rhombohedral CsOsF6 [R-3m, #166]
functional: HSE
remark: without LO-TO splitting
top zone-centre optical mode: 693 1/cm

tetragonal Sr2MgAu4Si3 [P-4m2, #115]
functional: r²SCAN
N(EF) including spin-orbit coupling: 0.42 per eV per atom

hexagonal LiErSn [P6_3mc, #186]
functional: r²SCAN
ε2^inter(0.5 eV): 15
ε2^inter(0.75 eV): 9.2
ε2^inter(1 eV): 14
ε2^inter(1.25 eV): 15
ε2^inter(1.5 eV): 19
ε2^inter(2 eV): 24

monoclinic Rh2In2Sb [P2_1/m, #11]
functional: r²SCAN
shear modulus μ: 48 GPa
E-modulus: 127 GPa

orthorhombic NH4Al(BH4)4 [Fddd, #70]
functional: r2SCAN+rVV10 and r2SCAN
dimensionless Fröhlich coupling strength for electrons: 4.77
conduction-band polaron binding energy: 193 meV
hole Fröhlich coupling constant: 7.43
average longitudinal optical (LO) phonon energy: 37 meV

orthorhombic CaS2 [Pna2_1, #33]
functional: DD-r2SCANH
calculated band-gap energy: 3.61 eV

tetragonal MoMnAl [I4mm, #107]
functional: r²SCAN
d ln M/d ln V: 1.50
bulk modulus under hydrostatic loading: 142 GPa

monoclinic Ca7NbSi2N9 [P2_1/m, #11], n-type carriers
functional: r2SCAN + SOC
thermoelectric power at 300 K and a carrier density of 1e+18 cm⁻³: -483 uV/K
thermoelectric power at 300 K and a carrier density of 1e+19 cm⁻³: -288 uV/K
thermoelectric power at 300 K and a carrier density of 1e+20 cm⁻³: -117 uV/K
thermoelectric power at 300 K and a carrier density of 1e+21 cm⁻³: -21 uV/K

amorphous Hf0.9In0.1O1.95 on GaN
functional: r2SCAN with hybrid band edges
remark: a learned potential made the glass
hole tunneling barrier: 1.193 eV

cubic Ag3AsO4 [P-43n, #218], titanium at the arsenic position (TiAs), 1-in-4 replacement
functional: HSE
substitutional energy: -2.79 eV

orthorhombic ordered Sr2Sb0.5As0.5 [Cmcm, #63]
functional: HSE
V/N: 35.5 Å3/atom

trigonal MgCd5S5Se [P3m1, #156]
functional: r²SCAN
mass density: 4.470 g/cm3
mean nearest-neighbour (NN) spacing: 2.533 Å
a-axis length: 4.165 Å
c lattice constant: 20.42 Å
⟨d⟩ from the Cd site to its 4 NNs: 2.565 Å